Calculated properties

r2SCAN predicts that rhombohedral YPtAl4Ge2 (space group R-3m) (remark: metallic, and in good metals electrons carry most of the heat) has a ratio of bulk modulus to shear modulus of 1.61, a longitudinal sound velocity of 5.53 km/s, a transverse acoustic velocity of 3.22 km/s, a mean sound velocity v_m of 3.58 km/s, a θ_D of 396 K and a κ_min of 0.92 W/(m·K).
r2SCAN predicts that orthorhombic CaYPd2Si4 (space group Amm2) (remark: metallic, and in good metals electrons carry most of the heat) has a ratio of bulk modulus to shear modulus of 2.48, a longitudinal sound velocity of 5.69 km/s, a transverse acoustic velocity of 2.91 km/s, a mean sound velocity v_m of 3.26 km/s, a θ_D of 369 K and a κ_min of 0.93 W/(m·K).
r2SCAN predicts that hexagonal Ta2NbAlB8 (space group P6/mmm) (remark: metallic, and in good metals electrons carry most of the heat) has a ratio of bulk modulus to shear modulus of 1.57, a longitudinal sound velocity of 7.45 km/s, a transverse acoustic velocity of 4.37 km/s, a mean sound velocity v_m of 4.84 km/s, a θ_D of 692 K and a κ_min of 2.1 W/(m·K).
r2SCAN predicts that tetragonal Ba2In (space group I4/mmm) (remark: metallic, and in good metals electrons carry most of the heat) has a ratio of bulk modulus to shear modulus of 1.62, a longitudinal sound velocity of 2.43 km/s, a transverse acoustic velocity of 1.42 km/s, a mean sound velocity v_m of 1.57 km/s, a θ_D of 128 K and a κ_min of 0.22 W/(m·K).